First-principles data

Compound	Symmetry	Method	Difference between the lowest direct and fundamental band gaps (E_dir − Eg) in DD-r2SCANH [eV]
beta-CsBiS₂	-	DD-r2SCANH with spin-orbit coupling	0.19
chalcopyrite beryllium silicon nitride	I-42d, #122	DD-r2SCANH	0.00
Ag1 Cs1 Hg1 Se2	Cmme, #67	DD-r2SCANH with spin-orbit coupling	0.00
Cl1 Se2 Sn2 Tl1	Pmn2₁, #31	DD-r2SCANH with spin-orbit coupling	0.12
Be1 Ca2 I6	Cm, #8	DD-r2SCANH with spin-orbit coupling	0.17
B1 Li1 O4 Si1	R3, #146	DD-r2SCANH	0.14
ThHgSbP	P3m1	DD-r2SCANH with spin-orbit coupling	0.74
Ge1 I4 Tl2	P2₁2₁2, #18	DD-r2SCANH with spin-orbit coupling	0.04
Ag2 As2 Th1	P-3m1, #164	DD-r2SCANH with spin-orbit coupling	0.42
Ag1 Cu3 S4 Ti1	P-43m, #215	DD-r2SCANH with spin-orbit coupling	0.11
CsRbO	R3m	DD-r2SCANH with spin-orbit coupling	0.59
defect chalcopyrite HgAl₂S₄	-	DD-r2SCANH with spin-orbit coupling	0.09
Cl1 Cs1 F2	R-3m, #166	DD-r2SCANH with spin-orbit coupling	0.11
Bi1 Na5 O5	C2/m, #12	DD-r2SCANH with spin-orbit coupling	0.19
Na2ZnGeS4	I-4	DD-r2SCANH with spin-orbit coupling	0.00
LiZnP	F-43m	DD-r2SCANH with spin-orbit coupling	0.69
Sillén X1 phase BaBiO₂Br	-	DD-r2SCANH with spin-orbit coupling	0.07
Cl2 I6 Mg3 Sn1	P-3m1, #164	DD-r2SCANH with spin-orbit coupling	0.11
Pt3 Rb2 Se4	Fmmm, #69	DD-r2SCANH with spin-orbit coupling	0.19
Na2 Nb3 O9 Rb1	P3c1, #158	DD-r2SCANH with spin-orbit coupling	0.00
I1 P1 Zn2	I-42d, #122	DD-r2SCANH with spin-orbit coupling	0.00
B2 Ba3 Se6	R-3c, #167	DD-r2SCANH with spin-orbit coupling	0.07
O2 Sr1 Tl2	R-3m, #166	DD-r2SCANH with spin-orbit coupling	0.18
Li2 P1 Sb1 Sr2	P-6m2, #187	DD-r2SCANH with spin-orbit coupling	0.27
zincblende cadmium(II) telluride	-	DD-r2SCANH with spin-orbit coupling	0.00
Cl1 F2 Li1	C2/c, #15	DD-r2SCANH	0.03
KCl3	P21	DD-r2SCANH	0.11
Ba2InSbSe5	Cmc21	DD-r2SCANH with spin-orbit coupling	0.53
Sr2NiH4	P213	DD-r2SCANH with spin-orbit coupling	0.00
B3 N3 O4 Si2	P1, #1	DD-r2SCANH	0.02
Ca3 Se5 Sn2	R-3m, #166	DD-r2SCANH with spin-orbit coupling	0.00
Li2 Mg1 Se4 Si1	Pna2₁, #33	DD-r2SCANH with spin-orbit coupling	0.00